Calculations on 10 µm of 2H-GaN, doped to 7e15 cm⁻³ with PBE electron-phonon scattering with PBE bands corrected to HSE06, in an energy-diffusion equation yield an electron drift velocity at the breakdown field of 1.07 10⁷ cm/s.
With PBE phonon scattering with HSE06-matched bands in an energy-diffusion equation, we obtain for a 1.7-µm-thick In$_{4}$AsP$_{3}$ layer doped at 1 × 10¹⁵ cm⁻³ an electron drift velocity at the breakdown field of 0.525 10⁷ cm/s.